First-principles data

1. cubic GdNiSb (space group F-43m, no. 216): r²SCAN (remark: may be too low, without LO-TO splitting) highest phonon frequency 178 cm-1
2. hexagonal TiCrAs (space group P-62m, no. 189): r²SCAN highest phonon frequency 345 cm-1, mean phonon frequency 207 cm-1, Debye temperature of the mean phonon frequency 398 K, widest phonon gap 8 cm-1, zero point energy 38.6 meV/atom, isochoric specific heat at 298 K 0.391 J/(g K)
3. 1T-titanium ditelluride: r2SCAN+rVV10 highest phonon frequency 281 cm-1, mean phonon frequency 132 cm-1, Debye temperature of the mean phonon frequency 254 K, widest phonon gap 0 cm-1, zero point energy 24.6 meV/atom, isochoric specific heat at 298 K 0.237 J/(g K)
4. TbO(OH) (space group P21/m): r²SCAN highest phonon frequency 3813 cm-1, highest longitudinal phonon frequency at gamma 3813 cm-1, mean phonon frequency 631 cm-1, Debye temperature of the mean phonon frequency 1210 K, widest phonon gap 2988 cm-1, zero point energy 117.3 meV/atom
5. rhombohedral cadmium sulfide (space group R3m, no. 160): r2SCAN+rVV10 highest phonon frequency 301 cm-1, mean phonon frequency 174 cm-1, Debye temperature of the mean phonon frequency 334 K, widest phonon gap 87 cm-1, zero point energy 32.4 meV/atom, isochoric specific heat at 298 K 0.320 J/(g K); vs experiment: CdS (P63mc): Debye temperature = 210 K (300 K)
6. SrSbTe2F (space group P4/nmm): r2SCAN+rVV10 (remark: has imaginary modes; may be too low, without LO-TO splitting) highest phonon frequency 298 cm-1
7. monoclinic Cs<sub>4</sub>ZrO<sub>4</sub> (space group P2<sub>1</sub>/c, no. 14): r2SCAN+rVV10 highest phonon frequency 689 cm-1, mean phonon frequency 196 cm-1, Debye temperature of the mean phonon frequency 376 K, widest phonon gap 249 cm-1, zero point energy 36.5 meV/atom, isochoric specific heat at 298 K 0.292 J/(g K)
8. monoclinic potassium hydrogen oxalate (space group P2<sub>1</sub>/c, no. 14): r2SCAN+rVV10 highest phonon frequency 2388 cm-1, highest longitudinal phonon frequency at gamma 2388 cm-1, mean phonon frequency 699 cm-1, Debye temperature of the mean phonon frequency 1341 K, widest phonon gap 433 cm-1, zero point energy 130.0 meV/atom
9. tetragonal InAlN<sub>2</sub> (space group I-42d, no. 122): r²SCAN highest phonon frequency 795 cm-1, highest longitudinal phonon frequency at gamma 795 cm-1, mean phonon frequency 430 cm-1, Debye temperature of the mean phonon frequency 825 K, widest phonon gap 38 cm-1, zero point energy 80.0 meV/atom
10. cotunnite-type PbBr2 (space group Pnma): r2SCAN+rVV10 highest phonon frequency 151 cm-1, highest longitudinal phonon frequency at gamma 151 cm-1, mean phonon frequency 81 cm-1, Debye temperature of the mean phonon frequency 156 K, widest phonon gap 0 cm-1, zero point energy 15.1 meV/atom
11. orthorhombic SrGeOSe<sub>2</sub> (space group P2<sub>1</sub>2<sub>1</sub>2<sub>1</sub>, no. 19): r²SCAN highest phonon frequency 802 cm-1, highest longitudinal phonon frequency at gamma 802 cm-1, mean phonon frequency 216 cm-1, Debye temperature of the mean phonon frequency 413 K, widest phonon gap 161 cm-1, zero point energy 40.1 meV/atom
12. trigonal BaVTeO<sub>6</sub> (space group P-31c, no. 163): r²SCAN highest phonon frequency 720 cm-1, mean phonon frequency 367 cm-1, Debye temperature of the mean phonon frequency 705 K, widest phonon gap 25 cm-1, zero point energy 68.3 meV/atom, isochoric specific heat at 298 K 0.408 J/(g K)